Computed values

We ran GGA-PBEsol on tetragonal Mo₅Si₃ and found that its total magnetic moment is 0.00 μB per formula unit.
We ran GGA-PBE on NiAlP (space group Pnma) and found that its total spin moment per formula unit is 0.00 μB.
We ran r2SCAN+rVV10 on BaSiF₆ (space group R3̄m) and found that its total magnetic moment is 0.00 μB per formula unit.
We ran r²SCAN on Na₂MgSnGe₄ (space group I4̄2d) and found that its total magnetization per formula unit is 0.00 μ_B.
When TaFeSi (space group Pnma) is calculated with LDA, the magnetic moment is 0.00 μB per formula unit.
We ran r2SCAN+rVV10 on Na₆O₂IBr (space group Fm3̄m) and found that its net magnetic moment is 0.00 μB per formula unit.
When NbNi6Be (space group Pm-3m) is calculated with r²SCAN (remark: the magnetic order is undecided), the total spin moment is 0.53 μB per formula unit.
We ran r²SCAN on CsLaZnTe3 (space group Cmcm) and found that its magnetic moment per formula unit is 0.00 μB.
We ran r²SCAN on AuCd2 (space group P63/mmc) and found that its net magnetic moment is 0.00 μB per formula unit.
We ran HSE06 on Ni₃CoSn₃ (space group Cm) (remark: another spin order may be lower) and found that its total spin moment per formula unit is 2.02 μB.
We ran LDA on Co₄Mn₃Fe (space group Im3̄m) (remark: another spin order may be lower) and found that its magnetic moment is 16.79 μB per formula unit.
We ran r²SCAN on V3W (space group Cmmm) and found that its magnetic moment is 0.00 μB per formula unit.
When TaNiAl (space group Cmcm) is calculated with r2SCAN+rVV10 (remark: the magnetic order is undecided), the magnetic moment is 0.00 μB/formula unit.
We ran r2SCAN+U on Ba₄Ti₁₁O₂₆ (space group P1) and found that its magnetic moment is 0.00 μB/formula unit.
When AmOCl (space group P4/nmm) is calculated with LDA+U, the magnetic moment per formula unit is 6.0 μB.
We ran r²SCAN on Tl₂VCl₆ (space group Fm3̄m) (remark: another spin order may be lower) and found that its magnetic moment is 1.00 μB/formula unit.
When Sr₃Ti₂VO₉ (space group C2/m) is calculated with r2SCAN+U, the magnetic moment is 0.00 μB per formula unit.
We ran r2SCAN+rVV10 on TaNb₂Bi (space group P4₂/mmc) and found that its magnetic moment is 0.00 μB per formula unit.
When CrFeTe₂ (space group P3̄m1) is calculated with RPBE (remark: another spin order may be lower), the total spin moment per formula unit is 4.04 μB.
We ran r²SCAN on MoCoPt₆ (space group C2/m) and found that its net moment is 2.34 μB/formula unit.
We ran r²SCAN on Hf5Sb3As (space group P63/mcm) and found that its net magnetic moment is 0.00 μB/formula unit.
We ran r²SCAN on tetragonal trirutile CrTa₂O₆ and found that its total spin moment is 0.00 μB per formula unit.
We ran GGA-PBEsol on Fe₅Sn (space group C2/m) and found that its total spin moment per formula unit is 11.46 μB.
When GaNi3 (space group R-3m) is calculated with GGA-PBEsol, the net magnetic moment is 0.49 μB/formula unit.
We ran r²SCAN on Ga₄GeSiS₄ (space group R3m) and found that its total spin moment is 0.00 μB/formula unit.
When Cu₄MnTeSe₃ (space group Cm) is calculated with GGA-PBEsol (remark: another spin order may be lower), the net magnetic moment is 3.00 μB per formula unit.
When Bi₃O₄ (space group P1̄) is calculated with r2SCAN+rVV10, the total spin moment per formula unit is 0.00 μB.
When SnGe₂Br₄ (space group P3̄m1) is calculated with r2SCAN+rVV10, the total spin moment is 0.00 μB per formula unit.
When LaSc₄Pd₅ (space group P4/mmm) is calculated with r²SCAN, the magnetic moment is 0.00 μB per formula unit.
When InGeSe (space group R3̄m) is calculated with r2SCAN+rVV10, the net magnetic moment is 0.00 μB per formula unit.
When ZnMn₂O₄ (space group I4₁/amd) is calculated with GGA-PBEsol (remark: not the ground state), the net moment is 8.00 μB/formula unit.
When antiperovskite Fe₃ZnN is calculated with r²SCAN, the total magnetic moment per formula unit is 7.06 μB.